DFT results

Ba₂YSbO₆ (#148) by LDA -> volume of the unit cell (hexagonal axes) 433.2 Å³, number of atoms in the cell 30
ilmenite-type lithium metatantalate by vdW-DF2 -> volume of the unit cell (hexagonal axes, 30 atoms) 359.5 Å³
dipalladium silicide (#189) by r2SCAN -> volume of the unit cell 127.0 Å³, number of formula units Z 3
B₂NP (#187) by rev-vdW-DF2 -> volume of the unit cell (4 atoms) 49.37 Å³
L11 PtAg by MACE-MPA-0 (machine-learned potential) -> volume of the unit cell (hexagonal axes, Z = 3) 98.43 Å³, volume per atom 16.40 Å³
PtAl₄Pb (#123) by PET-OMat-S (machine-learned potential) (remark: doubtful: it relaxed to a cell whose proportions differ from the given one's by over 8%) -> volume of the unit cell (Z = 1) 127.8 Å³
Rb2Pb2Te3 (I213) by r2SCAN+rVV10 -> volume of the unit cell 1076 Å³, number of atoms in the cell 28
Sn₂PbSi₅ (#35) by GFN1-xTB (tight binding) -> volume of the unit cell (16 atoms) 410.4 Å³
Ag₄NiPtSe₄ (#8) by SevenNet-l3i5 (machine-learned potential) -> volume of the unit cell 429.0 Å³, number of formula units Z 2
Ac₃Ru₄Ge₁₃ (#223) by r2SCAN -> volume of the unit cell (Z = 2) 802.8 Å³
VTcI₆ (#11) by r2SCAN+rVV10 -> volume of the unit cell (Z = 2) 560.8 Å³, volume per atom 35.05 Å³
LiAuO₂ (#12) by SevenNet-l3i5+D3(BJ) (machine-learned potential) -> volume of the unit cell (8 atoms) 90.95 Å³
Sn₃CGe₂ (#156) by r2SCAN -> volume of the unit cell (6 atoms) 146.3 Å³
La₂Cu₂In (#127) by r2SCAN -> volume of the unit cell (Z = 2) 242.7 Å³
ErScNi (#189) by r2SCAN -> volume of the unit cell 184.5 Å³, number of atoms in the cell 9
PtAgCu3 (R3m) by MACE-MPA-0 (machine-learned potential) -> volume of the unit cell (hexagonal axes) 211.7 Å³, number of formula units Z 3
Sc₂Zr₂Tl₄C₃ (#164) by r2SCAN -> volume of the unit cell 215.2 Å³, number of formula units Z 1, volume per atom 19.56 Å³
vanadium(IV) selenide (#160) by HSE06+D3(BJ) -> volume of the unit cell (hexagonal axes) 168.3 Å³, number of atoms in the cell 9, volume per atom 18.70 Å³
Cs₂NaAsF₆ (#225) by PBEsol -> volume of the unit cell 692.3 Å³, number of atoms in the cell 40
SrLi₂SiTe₄ (#23) by PET-OMat-S (machine-learned potential) -> volume of the unit cell 489.5 Å³, number of formula units Z 2
In₂Ga₃AlP₆ (#6) by PBE -> volume of the unit cell (12 atoms) 271.3 Å³
Ge4S3Te (R-3m) by LDA -> volume of the unit cell (hexagonal axes, 24 atoms) 483.8 Å³
In2SeS (R3m) by PBE+D3(BJ) -> volume of the unit cell (hexagonal axes) 332.4 Å³, number of formula units Z 3
TlCuP₂S₆ (#146) by r2SCAN+rVV10 -> volume of the unit cell (hexagonal axes, 30 atoms) 642.6 Å³, volume per atom 21.42 Å³